Crystal  Symmetry  Theory  Result
C13H18N2O4  P-1, No. 2  r2SCAN+rVV10  number of electrons in occupied 2p states per N atom 3.9; barycentre of the filled part of the N 2p band referenced to the valence band edge Ev -5.80 eV
C2H10N2O8P2Zn2  C2/c  r2SCAN+rVV10  number of electrons in occupied 2p states per C atom 2.9; barycentre of the filled part of the C 2p band referenced to the valence band edge Ev -4.97 eV; number of electrons in occupied 3p states per P atom 1.1; barycentre of the filled part of the P 3p band referenced to the valence band edge Ev -4.93 eV; number of electrons in occupied 2p states per O atom 5.1; barycentre of the filled part of the O 2p band referenced to the valence band edge Ev -2.73 eV
PuCu2Si2  I4/mmm, No. 139  DFT-r2SCAN  number of electrons in occupied 3p states per Si atom 3.0; band center ε_3p − EF of occupied Si states -3.50 eV
Li2Ba4Cd3As6  Cmcm, No. 63  r2SCAN+rVV10  number of electrons in occupied 4p states per As atom 4.7; barycentre of the filled part of the As 4p band referenced to the valence band edge Ev -1.96 eV
SrAg2CrF8  P2/m, No. 10  r2SCAN+U  number of electrons in occupied 4d states per Ag atom 9.6; band center ε_4d − EF of occupied Ag states -1.82 eV; number of electrons in occupied 3d states per Cr atom 3.8; band center ε_3d − EF of occupied Cr states -2.41 eV; number of electrons in occupied 2p states per F atom 5.7; band center ε_2p − EF of occupied F states -3.89 eV
C6H6O5S  P21/c, No. 14  r2SCAN+rVV10  number of electrons in occupied 3p states per S atom 2.7; barycentre of the filled part of the S 3p band referenced to the valence band edge Ev -4.98 eV
Sc3Zn9Al2  Immm, No. 71  DFT-r2SCAN  number of electrons in occupied 3d states per Sc atom 2.2; band center ε_3d − EF of occupied Sc states -1.65 eV; number of electrons in occupied 3d states per Zn atom 9.9; band center ε_3d − EF of occupied Zn states -7.63 eV; number of electrons in occupied 3p states per Al atom 3.4; band center ε_3p − EF of occupied Al states -3.44 eV
Al2TeSeCl2  Cm, No. 8  r2SCAN+rVV10  number of electrons in occupied 3p states per Al atom 1.6; number of electrons in occupied 5s states per Te atom 1.7; barycentre of the filled part of the Te 5s band referenced to the valence band edge Ev -9.93 eV; number of electrons in occupied 5p states per Te atom 4.3; barycentre of the filled part of the Te 5p band referenced to the valence band edge Ev -1.60 eV; number of electrons in occupied 4p states per Se atom 4.5
KMnH2BP2O9  P21/c  r2SCAN+U  number of electrons in occupied 2p states per B atom 1.1; barycentre of the filled part of the B 2p band referenced to the valence band edge Ev -7.71 eV; number of electrons in occupied 3p states per P atom 1.1; barycentre of the filled part of the P 3p band referenced to the valence band edge Ev -6.54 eV; number of electrons in occupied 2p states per O atom 5.0; barycentre of the filled part of the O 2p band referenced to the valence band edge Ev -4.27 eV
C12H18Mn3N4O18  P-1, No. 2  r2SCAN+U+rVV10  number of electrons in occupied 2p states per C atom 2.0; barycentre of the filled part of the C 2p band referenced to the valence band edge Ev -6.44 eV; number of electrons in occupied 2p states per O atom 4.9; barycentre of the filled part of the O 2p band referenced to the valence band edge Ev -4.92 eV
Rh3InSnSe2  R-3m, No. 166  DFT-r2SCAN  number of electrons in occupied 4d states per Rh atom 8.3; band center ε_4d − EF of occupied Rh states -2.80 eV; number of electrons in occupied 5s states per In atom 1.2; band center ε_5s − EF of occupied In states -5.84 eV; number of electrons in occupied 5p states per In atom 1.8; number of electrons in occupied 5s states per Sn atom 1.5
In3GaBi4  P-43m, No. 215  r2SCAN+rVV10  number of electrons in occupied 5s states per In atom 1.2; band center ε_5s − EF of occupied In states -5.36 eV; number of electrons in occupied 5p states per In atom 1.8; number of electrons in occupied 4s states per Ga atom 1.4; band center ε_4s − EF of occupied Ga states -5.41 eV; number of electrons in occupied 4p states per Ga atom 1.7
Sr2UZrO6  P21/c, No. 14  r2SCAN+U  number of electrons in occupied 2p states per O atom 5.0; barycentre of the filled part of the O 2p band referenced to the valence band edge Ev -4.33 eV
orthorhombic Y2TiO5  -  DFT-r2SCAN  number of electrons in occupied 4d states per Y atom 1.1; barycentre of the filled part of the Y 4d band referenced to the valence band edge Ev -2.37 eV; number of electrons in occupied 3d states per Ti atom 2.0; barycentre of the filled part of the Ti 3d band referenced to the valence band edge Ev -2.99 eV; number of electrons in occupied 2p states per O atom 4.9; barycentre of the filled part of the O 2p band referenced to the valence band edge Ev -1.90 eV
Ta2NbTe6  C2/m, No. 12  r2SCAN+rVV10  number of electrons in occupied 5p states per Te atom 4.2; band center ε_5p − EF of occupied Te states -3.00 eV
La2RhAgGa  P21/m, No. 11  DFT-r2SCAN  number of electrons in occupied 4d states per Ag atom 9.7; band center ε_4d − EF of occupied Ag states -5.14 eV; number of electrons in occupied 4s states per Ga atom 1.3; band center ε_4s − EF of occupied Ga states -6.34 eV; number of electrons in occupied 4p states per Ga atom 2.2; band center ε_4p − EF of occupied Ga states -2.32 eV
Ag3Au2Ga3  Cmcm  DFT-r2SCAN  number of electrons in occupied 4p states per Ga atom 2.3; band center ε_4p − EF of occupied Ga states -3.96 eV
CaLa2Ga3  P4/mmm, No. 123  DFT-r2SCAN  number of electrons in occupied 5d states per La atom 2.2; band center ε_5d − EF of occupied La states -1.96 eV; number of electrons in occupied 4f states per La atom 0.2; band center ε_4f − EF of occupied La states -1.01 eV; number of electrons in occupied 4s states per Ga atom 1.3; band center ε_4s − EF of occupied Ga states -5.87 eV
ZrPtZn  Cmcm, No. 63  DFT-r2SCAN  number of electrons in occupied 4d states per Zr atom 3.2; band center ε_4d − EF of occupied Zr states -2.76 eV; number of electrons in occupied 5d states per Pt atom 8.9; band center ε_5d − EF of occupied Pt states -4.17 eV; number of electrons in occupied 3d states per Zn atom 10; band center ε_3d − EF of occupied Zn states -7.56 eV
Nb3Rh3Pt2  Pmmm, No. 47  DFT-r2SCAN  number of electrons in occupied 4d states per Nb atom 4.1; band center ε_4d − EF of occupied Nb states -2.87 eV; number of electrons in occupied 4d states per Rh atom 8.2; band center ε_4d − EF of occupied Rh states -3.07 eV; number of electrons in occupied 5d states per Pt atom 8.8; band center ε_5d − EF of occupied Pt states -4.28 eV
K3YSb2Se6  C2/m, No. 12  r2SCAN+rVV10  number of electrons in occupied 4p states per Se atom 4.8; barycentre of the filled part of the Se 4p band referenced to the valence band edge Ev -2.06 eV
UTa2OS6Cl6  P-1, No. 2  r2SCAN+rVV10  number of electrons in occupied 2p states per O atom 4.7; barycentre of the filled part of the O 2p band referenced to the valence band edge Ev -5.25 eV; number of electrons in occupied 3p states per S atom 4.0; barycentre of the filled part of the S 3p band referenced to the valence band edge Ev -3.38 eV; number of electrons in occupied 3p states per Cl atom 5.3; barycentre of the filled part of the Cl 3p band referenced to the valence band edge Ev -3.18 eV
KUGeO5  C2/c, No. 15  r2SCAN+U  number of electrons in occupied 4s states per Ge atom 0.6; barycentre of the filled part of the Ge 4s band referenced to the valence band edge Ev -7.77 eV; number of electrons in occupied 4p states per Ge atom 0.9; barycentre of the filled part of the Ge 4p band referenced to the valence band edge Ev -4.50 eV; number of electrons in occupied 2p states per O atom 4.8; barycentre of the filled part of the O 2p band referenced to the valence band edge Ev -2.81 eV
SrMg5Br12  C2/m, No. 12  r2SCAN+rVV10  number of electrons in occupied 4p states per Br atom 5.7; barycentre of the filled part of the Br 4p band referenced to the valence band edge Ev -1.47 eV
Sr3NiIn3Ge2  P-62m, No. 189  DFT-r2SCAN  number of electrons in occupied 3d states per Ni atom 9.0; band center ε_3d − EF of occupied Ni states -1.23 eV; number of electrons in occupied 5s states per In atom 1.3; band center ε_5s − EF of occupied In states -5.35 eV; number of electrons in occupied 5p states per In atom 2.4; band center ε_5p − EF of occupied In states -2.41 eV
Ca2YScSe4  P2/m  DFT-r2SCAN  number of electrons in occupied 4d states per Y atom 2.2; number of electrons in occupied 3d states per Sc atom 1.9; band center ε_3d − EF of occupied Sc states -2.97 eV; number of electrons in occupied 4p states per Se atom 5.0; band center ε_4p − EF of occupied Se states -4.81 eV
LuNi2B2C  I4/mmm, No. 139  DFT-r2SCAN  number of electrons in occupied 5d states per Lu atom 2.0; band center ε_5d − EF of occupied Lu states -4.52 eV; number of electrons in occupied 4f states per Lu atom 14; band center ε_4f − EF of occupied Lu states -4.94 eV; number of electrons in occupied 3d states per Ni atom 8.7; band center ε_3d − EF of occupied Ni states -2.70 eV
Ba3VBS7  Pnma, No. 62  r2SCAN+rVV10  number of electrons in occupied 5p states per Ba atom 6.0; barycentre of the filled part of the Ba 5p band referenced to the valence band edge Ev -12.15 eV; number of electrons in occupied 3d states per V atom 3.8; barycentre of the filled part of the V 3d band referenced to the valence band edge Ev -2.72 eV; number of electrons in occupied 2p states per B atom 2.3; number of electrons in occupied 3p states per S atom 4.8
LaNiNb2N4  Cmcm, No. 63  DFT-r2SCAN  number of electrons in occupied 5d states per La atom 1.5; band center ε_5d − EF of occupied La states -4.46 eV; number of electrons in occupied 4f states per La atom 0.3; band center ε_4f − EF of occupied La states -2.82 eV; number of electrons in occupied 3d states per Ni atom 8.6; band center ε_3d − EF of occupied Ni states -2.54 eV
La4Ir4Ge3  C2/c  DFT-r2SCAN  number of electrons in occupied 4s states per Ge atom 1.3; band center ε_4s − EF of occupied Ge states -9.27 eV; number of electrons in occupied 4p states per Ge atom 2.8; band center ε_4p − EF of occupied Ge states -3.36 eV
YScCu2Sn2  P3m1, No. 156  DFT-r2SCAN  number of electrons in occupied 4d states per Y atom 2.3; band center ε_4d − EF of occupied Y states -2.61 eV; number of electrons in occupied 3d states per Sc atom 1.9; band center ε_3d − EF of occupied Sc states -2.20 eV; number of electrons in occupied 3d states per Cu atom 9.7; band center ε_3d − EF of occupied Cu states -3.54 eV
Sr3Ni2Al7  R-3m, No. 166  DFT-r2SCAN  number of electrons in occupied 3d states per Ni atom 9.0; band center ε_3d − EF of occupied Ni states -1.88 eV; number of electrons in occupied 3p states per Al atom 2.5; band center ε_3p − EF of occupied Al states -2.66 eV